With r²SCAN+SOC, we obtain for monoclinic AlGaLu<sub>4</sub>Pt<sub>4</sub> [C2/m, No. 12] a volume of the conventional unit cell of 392.3 Å³ and a number of atoms in the cell of 20.